{"compound": "VIrRh", "space_group": "P6_3/mmc", "method": "GGA-PBEsol", "lowest optical phonon at the zone centre (negative if imaginary) [cm⁻¹]": 111.8}
{"compound": "Mg5ZnO6", "space_group": "P-3m1", "method": "r²SCAN", "lowest optical phonon at the zone centre (negative if imaginary) [cm⁻¹]": 101.6, "mean lattice thermal conductivity at 300 K [W/(m K)]": 15.39, "lattice thermal conductivity across the c axis at 300 K [W/(m K)]": 18.57, "lattice thermal conductivity along the c axis at 300 K [W/(m K)]": 9.049, "mean lattice thermal conductivity at 300 K with a single isotope of each element [W/(m K)]": 16.30}
{"compound": "AgYS2", "space_group": "I41/amd", "method": "optB88-vdW", "lowest optical phonon at the zone centre (negative if imaginary) [cm⁻¹]": -38.18}
{"compound": "ZnAg6Al", "space_group": "P-6m2", "method": "MACE-MPA-0 (machine-learned potential)", "lowest optical phonon at the zone centre (negative if imaginary) [cm⁻¹]": 33.21}
{"compound": "Sr5CdO6", "space_group": "C2/m", "method": "r2SCAN+D3(BJ)-ATM", "lowest optical phonon at the zone centre (negative if imaginary) [cm⁻¹]": 83.38, "mean electronic relative permittivity": 3.814, "long-wavelength refractive index (mean over directions)": 1.953}
{"compound": "BeZn2PbTe4", "space_group": "P-42m", "method": "GGA-PBEsol", "lowest optical phonon at the zone centre (negative if imaginary) [cm⁻¹]": 31.31}
{"compound": "InGa5P3Sb3", "space_group": "P3m1", "method": "GGA-PBEsol", "lowest optical phonon at the zone centre (negative if imaginary) [cm⁻¹]": 24.69}
{"compound": "Ba3SrHf4O12", "space_group": "Amm2", "system": "+3.6% biaxial strain in the (001) plane", "method": "r²SCAN", "remark": "doubtful", "lowest optical phonon at the zone centre (negative if imaginary) [cm⁻¹]": -55.00, "mean electronic relative permittivity": 4.256, "long-wavelength refractive index (mean over directions)": 2.063}
{"compound": "In3Ga2PAs4", "space_group": "Imm2", "method": "r²SCAN", "lowest optical phonon at the zone centre (negative if imaginary) [cm⁻¹]": 46.04}
{"compound": "Ti2VSn", "space_group": "Ama2", "method": "MACE-MPA-0 (machine-learned potential)", "lowest optical phonon at the zone centre (negative if imaginary) [cm⁻¹]": 71.17}
{"compound": "MgVCl6", "space_group": "R-3", "method": "GGA-PBEsol", "lowest optical phonon at the zone centre (negative if imaginary) [cm⁻¹]": 101.5}
{"compound": "Cu3Al3SiSe8", "space_group": "P-4", "method": "GGA-PBEsol", "lowest optical phonon at the zone centre (negative if imaginary) [cm⁻¹]": 54.72, "mean electronic relative permittivity": 8.175, "long-wavelength refractive index (mean over directions)": 2.859}